Simulation summary

HSE06 hybrid DFT predicts that Na2PbUF8 in Pmmm has a largest sphere-integrated U moment magnitude of 1.69 μ_B.
r2SCAN+U gives the (100) surface of GdCu3Fe4O12 in Im-3 (ending in half a plane of O over half a plane of Fe, half a plane of O and 2 O) a surface energy of 1.6 J/m^2.
r2SCAN meta-GGA gives monoclinic Ba₃AgSn intermetallic in P2₁/m, no. 11 an E_f of -0.5 eV per atom.
HSE06 hybrid DFT gives Sr4SnAs in Cmcm a calculated electronic band gap of 0.0 eV.
r2SCAN meta-GGA predicts that YRh4Si2 in Pnma has a NN Rh–Si separation of 2.32 angstrom and a NN Y–Rh separation of 2.76 angstrom.
HSE06 hybrid DFT predicts that monoclinic MgPbAt₄ in C2/m, no. 12 has a calculated electronic band gap of 2.6 eV.
PBEsol+DMFT predicts that tetragonal Ir₂CoAl₂ intermetallic in I4/mmm, no. 139 has a largest lasting magnetic moment of any d shell in the paramagnetic regime of 1.808 μ_B and a largest instantaneous d-electron local moment of 1.963 μ_B.
r2SCAN+rVV10 predicts that Rb3AsSe4 in Pnma has an electron effective mass m_n* (density of states) of 0.78 m₀, a conduction band effective density of states N_c at 300 K of 1.7e+19 cm^-3, a ΔE to next CB of 0.16 eV, a hole effective mass of 3.7 m₀, a hole density-of-states effective mass of 3.3 m₀ and a N_v at 300 K of 1.5e+20 cm^-3.
DFT (PBEsol) predicts that GaAl3N4 in R-3m (-1.5% uniaxial strain along [1-100]) has a lowest Γ-point phonon frequency excluding acoustic modes (imaginary reported as negative) of 147.3 cm-1, an average lattice thermal conductivity at 300 K of 20.84 W m⁻¹ K⁻¹, a κ_L perpendicular to c at 300 K of 25.11 W m⁻¹ K⁻¹, a c-axis phonon thermal conductivity κ_ph at T = 300 K of 12.29 W m⁻¹ K⁻¹ and an isotopically pure lattice thermal conductivity κ_pure at 300 K, averaged over x, y and z of 20.97 W m⁻¹ K⁻¹.
r2SCAN meta-GGA gives trigonal Ga₃AsN₂ in P3m1, no. 156 a V/N of 15 Å³/atom.
r2SCAN+rVV10 predicts that monoclinic Tl₂BaPuCl₈ (thallium barium plutonium chloride) in P2/m, no. 10 has an E_hull of 57 meV/atom, a cohesive energy of 3.79 eV per atom, a mass per unit volume of 4.97 g/cm³ and an E_form (SOC) of -2.005 eV per atom.
r2SCAN + SOC predicts that conduction-band electrons in orthorhombic strontium titanium trioxide in Imma, no. 74 has a S at carrier concentration 1e+18 cm⁻³ and T = 900 K of -762 μV K⁻¹, a S at carrier concentration 1e+19 cm⁻³ and T = 900 K of -563 μV K⁻¹, a S at carrier concentration 1e+20 cm⁻³ and T = 900 K of -366 μV K⁻¹ and a S at carrier concentration 1e+21 cm⁻³ and T = 900 K of -176 μV K⁻¹.